crystal  symmetry  case  method  result
trigonal Ga5Ac3PbO14  P321  -  DFT (r2SCAN)  avg. on-site spring constant k of Pb 376 N/m; avg. on-site spring constant k of Ga 364 N/m; avg. on-site spring constant k of Ac 164 N/m; avg. on-site spring constant k of O 204 N/m
hexagonal Sn3RhIr2Mg3  P-62m  -  PET-OMAD-S (machine-learned potential)  frequency of the lowest Γ-point optical mode (negative values denote imaginary frequencies) 84.37 cm^-1
MgZrTa2N4  P-3m1  -  DFT (r2SCAN)  density 10.27 g/cm3; energy above the convex hull of competing phases 69 meV atom⁻¹; E_coh per atom 6.78 eV per atom; total DOS at the Fermi energy 0.07 per eV per atom
tetragonal GaRh2Mg  P4/mmm  point defect V_{Ga}^{0}, Ga-rich  DFT (r2SCAN)  defect formation enthalpy ΔH_f 3.80 eV